Calculated properties

GGA-PBEsol predicts that monoclinic K₃MgCoBiO₆ in #5 has a cell volume (24 atoms) of 323.6 Å³.
GGA-PBEsol predicts that MgScZnSn in F-43m has a unit cell volume (16 atoms) of 318.7 Å³.
GGA-PBE gives NaBa6Sc in P-6m2 a conventional cell volume (Z = 1) of 424.4 Å³.
HSE06+D3 predicts that rhombohedral BaHgO₂ in #166 has a conventional cell volume (hexagonal axes, 12 atoms) of 275.8 Å³.
r2SCAN meta-GGA predicts that hexagonal HfFeGe in #194 has a cell volume V (6 atoms) of 94.67 Å³.
r2SCAN+rVV10 gives monoclinic FrDy₂AlO₅ in #14 a unit cell volume of 1240 Å³, a number of formula units Z of 8 and a volume per atom of 17.22 Å³.
DFT-LDA predicts that orthorhombic lithium tetrafluoroborate in #63 (remark: doubtful: it relaxed to a cell whose proportions differ from the given one's by over 8%) has a cell volume (24 atoms) of 218.2 Å³ and a volume per atom of 9.091 Å³.
r2SCAN meta-GGA predicts that monoclinic BiAlO₃ in #8 has a conventional cell volume (Z = 2) of 119.2 Å³.
GGA-PBE predicts that MnPtPd2Fe4 in Pmmm has a unit cell volume of 110.1 Å³, a number of formula units Z of 1 and a volume per atom of 13.76 Å³.
HISS predicts that Sc10FeRu in P-1 has a unit cell volume (Z = 1) of 266.9 Å³.
GGA-PBE predicts that Ti3MoN2 in Imm2 has a cell volume (Z = 2) of 150.8 Å³ and a volume per atom of 12.56 Å³.
GGA-PBEsol predicts that trigonal In₂Sb in #164 has a conventional cell volume of 84.30 Å³ and a number of formula units Z of 1.